First-principles data

Formula  Symmetry  System  Functional  Remark  Result
X₁-La₂SiO₅(100) covered by fergusonite NdNbO₄(22-1)  -  -  r2SCAN+rVV10 with HSE06 band edges  4f levels left out  valence offset (film less substrate) -0.03 eV; conduction offset (film less substrate) -1.09 eV
Mn₃(AsO₄)(OH)₄  Pnma  -  r2SCAN+U  -  electron mass (along c) 9.6 m_e
CaNiGe₂O₆  C2/c  -  r2SCAN+U shifted to the HSE06 gap  -  refractive index at 589 nm (at 16° from c) 1.84; refractive index at 589 nm (along b) 1.86; refractive index at 589 nm (at 32° from a) 1.89
monolayer MoS2 on Pb(100)  -  -  r2SCAN+rVV10 with HSE06 band edges  this method failed a lab check: a barrier's change between two contacts, against spectra  electron barrier 0.315 eV; hole barrier 1.763 eV
ZrTi₂Fe₂Rh₃Sn₃  Imm2  -  DFT (r2SCAN)  -  formation energy -0.57 eV/atom
La2NiPd4As3  P-4m2  -  DFT (r2SCAN)  -  field gradient Vzz (La) -1.07 ×10²¹ V/m²; field gradient's asymmetry (La) 0.98; quadrupole coupling size (La) 5.34 MHz; highest NQR line (La) 1.03 MHz; field gradient Vzz (Ni) -2.32 ×10²¹ V/m²; field gradient's asymmetry (Ni) 0.00
SrBi₂  Cmcm  start: r²SCAN  G0W0@r2SCAN  -  lifetime of electrons at 2 eV by G0W0 8.2 fs; inelastic mean free path of electrons at 2 eV by G0W0 5.9 nm; lifetime of holes at 2 eV by G0W0 5.7 fs; inelastic mean free path of holes at 2 eV by G0W0 2.8 nm; inelastic mean free path of electrons at 5 eV by G0W0 1.3 nm
C₁₅H₁₀Cl₂N₂O₂  P-1  -  r2SCAN+rVV10  -  energy above hull 356 meV/atom; cohesive energy 5.15 eV/atom; density 1.59 g/cm³
C2H24Co2N22O8  P-1  -  hybrid DFT (HSE06)  -  calculated band gap 3.54 eV
Tl₂Sc₂Te₃Se  R-3m  -  DFT (r2SCAN)  -  volume 30.6 Å³/atom
RbBaScSi₃O₉  P2₁/c  -  DFT (r2SCAN)  -  field gradient Vzz (Rb) 4.91 ×10²¹ V/m²; field gradient's asymmetry (Rb) 0.51; quadrupole coupling size (Rb) 15.9 MHz; highest NQR line (Rb) 8.26 MHz; field gradient Vzz (Ba) 17.5 ×10²¹ V/m²; field gradient's asymmetry (Ba) 0.39
Cd0.75Mg0.25S/ZnTe on InP(001)  -  -  HSE06+SOC  -  electron barrier from the first layer into the second 1.210 eV; hole barrier from the first layer into the second -1.726 eV; calculated first layer's gap 2.536 eV; calculated second layer's gap 2.021 eV
Ge₄₃Te₂₄Se₃₃ glass (at.%)  -  -  r2SCAN+rVV10  a learned potential made the glass  density 4.947 g/cm³; Young's modulus 24.306 GPa; mean coordination 2.850; mean bond length 2.536 Å; formation energy -0.069 eV/atom
MgCdSeTe  R3m  +1% biaxial strain in the (10-10) plane  DFT (r2SCAN)  -  volume 31.1 Å³/atom
Li₄Ba₃Bi₄  Immm  (121) surface plane, Li-terminated, with Bi beneath  r2SCAN+rVV10  -  outer atoms move out from slab middle (Li) -0.16 Å
ScPtGaSi  Amm2  -  DFT (r2SCAN)  -  plasma frequency 3.59 eV; rms Fermi velocity 5.45 ×10⁵ m/s; resistivity times mean free path 23.4 ×10⁻¹⁶ Ω m²; lowest plasma frequency 3.31 eV; highest plasma frequency 3.83 eV; resistivity times mean free path along best axis 20.7 ×10⁻¹⁶ Ω m²
ordered W₀.₅Mo₀.₅Pt  Pmm2  -  AM05  -  density of states within about 0.2 eV of the Fermi level 0.726 states/eV per atom; mean Fermi velocity 3.661 10⁵ m/s
Pb₂CdSn₂S₅  R-3m  -  DFT (r2SCAN)  -  hole mass (harmonic mean over directions) 0.221 m_e
Ca₃Pt₃Ga  Cmcm  -  DFT (r2SCAN)  -  elastic constant (C44) 35.9 GPa; elastic constant (C55) 31.2 GPa; elastic constant (C66) 35.8 GPa
CeIn2  Imma  -  DFT (r2SCAN)  -  colour CIELAB (L*) 78; colour CIELAB (a*) -1; colour CIELAB (b*) 0.00; colour CIELAB (C*) 2
Cs₂PtCl₄  P4/mmm  -  r2SCAN+rVV10  -  electrons per atom (filled shells, Cs 5p) 6.0; band centre from the valence band top (filled shells, Cs 5p) -7.00 eV; electrons per atom (filled shells, Pt 5d) 8.6; band centre from the valence band top (filled shells, Pt 5d) -1.43 eV; electrons per atom (filled shells, Cl 3p) 5.5; band centre from the valence band top (filled shells, Cl 3p) -2.59 eV
NbMoPd  P4/nmm  ε_biax = -1% in the (001) plane  hybrid DFT (HSE06)  -  calculated band gap 0.00 eV
La₂YGe₂  P4/mbm  -  DFT (r2SCAN)  -  volume 28.1 Å³/atom
AgInAl₄Se₈  C2  -  r2SCAN+rVV10  -  energy above hull 1 meV/atom; cohesive energy 3.89 eV/atom; density 4.52 g/cm³